formula & symmetry & functional & result \\
\hline
beta-tin germanium & I4$_1$/amd, tetragonal & vdW-DF-cx & unit cell volume 77.45 Å³; number of atoms in the cell 4 \\
monoclinic La$_2$Ni$_4$ScTh & Pm, monoclinic & r2SCAN meta-GGA & cell volume 164.9 Å³; number of formula units Z 1; volume per atom 20.61 Å³ \\